We ran r2SCAN meta-GGA on P1 Pr1 S1 (#62) and found that its vibrational entropy at 50 K is 7.2 J/(mol K), its vibrational entropy at 100 K is 26.1 J/(mol K), its vibrational entropy at 200 K is 61.8 J/(mol K), its vibrational entropy at 298 K is 87.6 J/(mol K), its vibrational entropy at 600 K is 137.4 J/(mol K) and its vibrational entropy at 1000 K is 174.9 J/(mol K).